Simulation summary

We ran DFT (r2SCAN) on Hf2ZrN4 in Pnma and found that its bulk modulus B is 216 GPa.
When Sc4SiPSe2 in P2/m is calculated with DFT (r2SCAN), the bulk modulus B is 88 GPa.
We ran DFT (r2SCAN) on MgAs2 in I4_122 and found that its bulk modulus B is 42 GPa.
We ran DFT (r2SCAN) on TaWSi4 in P4/mmm and found that its bulk modulus B is 213 GPa.
We ran DFT (r2SCAN) on Sr3ZnAl3Ge2 in P-62m and found that its bulk modulus B is 51 GPa.
When WTeBr9 in P2_1/m is calculated with r2SCAN+U+rVV10, the bulk modulus B is 12 GPa.
We ran DFT (r2SCAN) on MgZnGa in C2/m and found that its bulk modulus B is 65 GPa.
We ran DFT (r2SCAN) on Rb2V3O8 in P4bm and found that its bulk modulus B is 42 GPa.
We ran DFT (r2SCAN) on V2Pd8Au in C2/m and found that its bulk modulus B is 176 GPa.
When Hf4SnAsN2 in P-6m2 is calculated with DFT (r2SCAN), the bulk modulus B is 172 GPa.
When MgPd2In4 in R-3m is calculated with DFT (r2SCAN), the bulk modulus B is 64 GPa.
When Sc2As in P4/nmm is calculated with MACE-MPA-0 (machine-learned potential), the bulk modulus B is 85 GPa.